First-principles data

r²SCAN predicts that BaAu2O4 (space group I41/a) has a density of 9.19 g/cm^3, an energy above the convex hull of competing phases of -227 meV/atom and a cohesive energy of 4.11 eV atom⁻¹.